Simulation summary

Calculations on Gd3Si5 on AlSb(110) with DFT-r2SCAN yield an areal energy density of the interface of 0.05 J m-2.
With r2SCAN + spin-orbit coupling, we obtain for Ni₂RhPt in P4/mmm, no. 123 a magnetocrystalline anisotropy energy per unit volume of 4.59 MJ/m³, an E_MAE of 0.49 meV per magnetic atom, an anisotropy field of 16 T, a magnetic hardness parameter √(K/(μ₀M_s²)) of 3.42, an upper limit of the energy product of 98 kJ/m³ and a magnetization due to electron spin of 0.70 T.
With r2SCAN with HSE06 band edges, we obtain for lithium incorporated on the beryllium sublattice (LiBe) in Ag₂BeGeSe₄ in I4̄, no. 82 (in the growth that favours it most) a formation energy at the VBM for charge state 0 of 0.95 eV and a formation energy at the VBM for charge state -1 of 1.02 eV.
With r2SCAN+rVV10, we obtain for InNF in C2/m, no. 12 an E above hull of 143 meV per atom, a cohesive energy E_c of 3.97 eV atom⁻¹ and a volumetric mass density of 3.93 g/cc.
With r2SCAN+rVV10, we obtain for Y6AuTe2 in Pnma a V/N of 28.5 Å³/atom.
With r2SCAN+rVV10, we obtain for orthorhombic FeP₂(010) covered by rhombohedral Sb₂Te₃(0001) an interfacial work of separation of 0.35 J m-2, a d_min (film–substrate) of 2.71 Å and an interface dipole potential of -0.72 eV.
With r2SCAN+rVV10, we obtain for Pt₂BiTe in P3̄m1, no. 164 a computed band gap including spin-orbit coupling of 0.00 eV.
With DFT-r2SCAN, we obtain for Mo₂Pd₃Pt₄ in C2/m, no. 12 an elastic modulus c46 of -2.0 GPa.